DFT results

SrIrCd₄ in No. 51 by PET-MAD-S 1.6 (machine-learned potential) -> cell volume V (Z = 2) 285.0 Å³
Th₂PON in No. 119 by HSE06 -> unit cell volume (Z = 2) 188.3 Å³, volume per atom 18.83 Å³
CdGa₃₂Al₃N₃₆ in No. 143 by r2SCAN -> volume of the unit cell (72 atoms) 820.8 Å³
TiNbCu₂Al₄ in No. 115 by PET-OMAD-S (machine-learned potential) -> volume of the unit cell 118.1 Å³, number of atoms in the cell 8, volume per atom 14.76 Å³
Rb₃AsSe₁₆ in No. 203 by r2SCAN+rVV10 -> cell volume V 4624 Å³, number of atoms in the cell 160
Er₄Sb₃ in No. 220 by r2SCAN+rVV10 -> volume of the unit cell 736.7 Å³, number of atoms in the cell 28
Sc₆Si₂Te₃Se in No. 5 by PBEsol (remark: doubtful: it relaxed to a cell whose proportions differ from the given one's by over 8%) -> volume of the unit cell 530.9 Å³, number of formula units Z 2
Sc₃RuPt₂ in No. 12 by PET-OMAD-S (machine-learned potential) -> conventional cell volume 200.2 Å³, number of atoms in the cell 12
CaVO₂N in No. 99 by r2SCAN -> unit cell volume (5 atoms) 59.95 Å³, volume per atom 11.99 Å³
IrPb in No. 63 by r2SCAN -> cell volume V (8 atoms) 168.1 Å³
Sr3RhPt2 in P63/mcm by r2SCAN+rVV10 -> volume of the unit cell (Z = 2) 324.5 Å³, volume per atom 27.04 Å³
CaYPtGa in No. 38 by HSE06 -> conventional cell volume 191.6 Å³, number of formula units Z 2
C₄H₁₀N₁₀O₈P₂Zn₃ in No. 15 by r2SCAN+rVV10 -> cell volume 1424 Å³, number of atoms in the cell 148
LiGaTeO5 in P-1 by r2SCAN -> unit cell volume (16 atoms) 186.1 Å³
La2SiBr2 in R-3m by rVV10 -> cell volume (hexagonal axes) 502.6 Å³, number of atoms in the cell 15
Hf₃Zr₃GaBi₂ in No. 189 by MS1 -> unit cell volume 198.4 Å³, number of atoms in the cell 9
YZr₄N₆ in No. 63 by r2SCAN -> unit cell volume (Z = 4) 561.9 Å³, volume per atom 12.77 Å³
palladium monosilicide in No. 198 by PBE -> unit cell volume 116.3 Å³, number of formula units Z 4
Cd₂Zn₅HgS₂Te₆ in No. 38 by PBEsol -> volume of the unit cell 888.8 Å³, number of formula units Z 2
TiV2S7 in P21/m by r2SCAN+rVV10 -> volume of the conventional unit cell (60 atoms) 1103 Å³
Mn₂B₂Si in No. 65 by SCAN+rVV10 (remark: doubtful: the cell isn't fully relaxed) -> volume of the conventional unit cell 82.69 Å³, number of atoms in the cell 10
Ni₄InSn₇ in No. 38 by PET-OMat-S (machine-learned potential) -> conventional cell volume 461.8 Å³, number of atoms in the cell 24, volume per atom 19.24 Å³
MgSe in P63/mmc by HSEsol -> volume of the conventional unit cell (Z = 2) 96.52 Å³
ZrNiIn in No. 190 by r2SCAN -> unit cell volume 317.9 Å³, number of atoms in the cell 18
SnPb in No. 119 by MS2 -> unit-cell volume 115.4 Å³, number of formula units Z 2, volume per atom 28.86 Å³
CaMgNp₂O₈ in No. 65 by r2SCAN+U -> volume of the unit cell 322.1 Å³, number of atoms in the cell 24
IrCoAl₂ in No. 123 by LDA -> unit-cell volume 48.53 Å³, number of atoms in the cell 4, volume per atom 12.13 Å³
2H-gallium(III) arsenide by r2SCAN -> volume of the unit cell (Z = 2) 91.57 Å³
BaPtZn3 in Pm-3m by HSE06 -> unit cell volume 119.0 Å³, number of formula units Z 1
La₂Mo₂C₃ in No. 12 by PBEsol -> conventional cell volume (Z = 2) 224.0 Å³
L12 uranium trialuminide by vdW-DF3-opt2 -> volume of the conventional unit cell 77.12 Å³, number of formula units Z 1
ZrZn₂ in No. 189 by HSE06 -> unit-cell volume 154.2 Å³, number of atoms in the cell 9, volume per atom 17.13 Å³